Q: What does r²SCAN give for orthorhombic La₂Pd₂Pt (space group Immm)?
A: The free-carrier plasma frequency is 3.95 eV, the Fermi-surface rms average of vF is 5.13 ×10⁵ m/s, the figure of merit ρ0λ is 16.9 ×10⁻¹⁶ Ω m², the minimum plasma frequency is 3.56 eV, the ωp,max is 4.18 eV and the figure of merit ρλ along the optimal transport axis is 14.5 ×10⁻¹⁶ Ω m².

Task: estimate the r²SCAN result for orthorhombic GaSiZr (space group Cmcm).
Answer: free-carrier plasma frequency 4.78 eV, Fermi-surface rms average of vF 6.16 ×10⁵ m/s, figure of merit ρ0λ 14.5 ×10⁻¹⁶ Ω m², minimum plasma frequency 3.84 eV, ωp,max 5.21 eV and figure of merit ρλ along the optimal transport axis 11.9 ×10⁻¹⁶ Ω m²